With r²SCAN, we obtain for LiBC (P-6m2, No. 187) a density of states within about 0.2 eV of the Fermi energy of 0.037 states/eV per atom.
Calculations on LiCe₄Ge₄ (Pnma, No. 62) with r²SCAN yield a net magnetization of 0.25 T and a spin polarization P at the Fermi energy of 76 %.
Calculations on Sr₂ZnO₃ (Pnma, No. 62) with r²SCAN with spin–orbit coupling yield a r2SCAN band gap with spin-orbit coupling of 3.28 eV.
Experimentally, Cr3Ir (Pm-3n) has a = 4.668 Å (A15). Calculations on A15 Cr₃Ir with r²SCAN yield a cell parameter a of 4.714 angstrom.
With r²SCAN+rVV10, we obtain for TeSe2 (R-3m) (remark: has imaginary modes; may be too low, without LO-TO splitting) a phonon cutoff frequency of 227 cm^-1.
Calculations on hole carriers in CaCO₃ (P321, No. 150) with r²SCAN with spin–orbit coupling yield a maximum power factor per unit relaxation time (PF/τ) at 300 K of 21 ×10¹⁰ W/(m K² s), a maximum power factor per unit relaxation time (PF/τ) at 600 K of 32 ×10¹⁰ W/(m K² s) and a maximum power factor per unit relaxation time (PF/τ) at 900 K of 31 ×10¹⁰ W/(m K² s).
With r²SCAN, we obtain for a (010)-oriented surface of YMg₅Rh₆ (Cmmm, No. 65) (terminated by Mg₂Rh₂ over YMgRh₂) a surface energy γ of 1.67 J m⁻².
Calculations on hole carriers in chalcopyrite CuAlS₂ with HSE06 with spin–orbit coupling yield a (PF/τ)_max (300 K, abs(S) ≥ 100 μV/K) of 14 ×10¹⁰ W/(m K² s).
With r²SCAN, we obtain for K2Lu(CO3)(PO4) (P21/m) an atomic volume of 16.4 Å³/atom.
With r²SCAN, we obtain for CsAgF₃ (I4/mcm, No. 140) a basal-plane hole effective mass of 0.84 mₑ.
With r²SCAN+rVV10 shifted to the HSE06 gap, we obtain for Li₂BaSb₂ (I4/mmm, No. 139) a calculated excess of the optical onset over the energy gap of 0.61 eV, an α_dir(589 nm) of 31 per μm and a η_max of an ideal 0.5 μm thick solar cell (direct transitions only) of 2.4 %.
With r²SCAN, we obtain for Be2ZnSe3 (Cc) (+1.2% biaxial strain in the (001) plane) a lowest zone-center optical phonon frequency (negative if imaginary) of 78.25 cm^-1, an ε_∞ (isotropic average) of 5.849 and an orientationally averaged refractive index in the long-wavelength limit of 2.418.
With r²SCAN, we obtain for half-Heusler MgPtSb a shear modulus μ of 38 GPa and an E-modulus of 102 GPa.
Calculations on CuMg₂InSe₄ (Cm, No. 8) with r²SCAN with spin–orbit coupling (remark: The undoped crystal's own electrons and holes change the coefficient by 10 μV/K or more up to 10¹⁸ per cm³ at 300 K, up to 10¹⁹ at 600 K and up to 10²⁰ at 900 K, and the second set's often at heavier doping and lower temperature too. Those values, of which some even have their sign reversed, hang on the gap, and on giving electrons and holes the same relaxation time. r2SCAN usually makes a gap too narrow. HSE06 gives these bands a gap of 1.02 eV) yield an intrinsic σ/τ along the most conductive axis at 300 K of 0.022 ×10¹⁸ per Ω m s, an intrinsic σ/τ along the most conductive axis at 600 K of 0.63 ×10¹⁸ per Ω m s, an intrinsic σ/τ along the most conductive axis at 900 K of 2.2 ×10¹⁸ per Ω m s, an undoped conductivity-to-relaxation-time ratio in the second most conductive principal direction at 300 K of 0.017 ×10¹⁸ per Ω m s, an undoped conductivity-to-relaxation-time ratio in the second most conductive principal direction at 600 K of 0.51 ×10¹⁸ per Ω m s and an undoped conductivity-to-relaxation-time ratio in the second most conductive principal direction at 900 K of 1.8 ×10¹⁸ per Ω m s.
Calculations on Cs₂CaCl₂I₂ (I4/mmm, No. 139) (+3% uniaxial strain along [100], other dimensions held) with MACE-MPA-0 (machine-learned potential) yield an E_strained − E_unstrained of 3.504 meV atom⁻¹ and a σ (uniaxial, tension positive) of 0.840 GPa.
With HSE06, we obtain for Si on the Zn site complexed with N on the O site (Si(Zn)–N(O)) in wurtzite ZnO (P6₃mc, No. 186) (remark: the host may rearrange around N_O(+3)) an E_b (> 0 is attractive) for Fermi energy at the valence band edge of -1.16 eV.